Calculated properties

formula; space group; system; functional; unscreened plasma frequency (r2SCAN, spin-orbit corrected where applicable) [eV]
GaPtSr2; R3m; -; the bands' velocities (r2SCAN, with PBEsol's spin-orbit correction); 4.14
Ni3PtZn4; P4/mmm; spin-orbit: if heavy; the bands' velocities (r2SCAN, with PBEsol's spin-orbit correction); 5.92
OSn3Zr5; P63/mcm; spin-orbit: if heavy; the bands' velocities (r2SCAN, with PBEsol's spin-orbit correction); 2.77